Simulation summary

Within HSE06, the Al 2p3/2 core level of Al<sub>6</sub>Ge<sub>5</sub> [R-3c] is found to have a binding energy with respect to the top of the valence band of 73.02 eV.
Within r²SCAN0, Zn<sub>5</sub>Ca<sub>3</sub>S<sub>5</sub>Se<sub>3</sub> [P3m1] is found to have a computed energy gap of 3.29 eV.
Within r2SCAN, the (11-20) surface of CaMg2PBi [P3m1] (6.7 Å film) is found to have a conduction band minimum below the vacuum level of 3.45 eV.
Pb6S2SeTe3 [C2/m] was studied in evGW0@r²SCAN, where its computed energy gap equals 1.01 eV.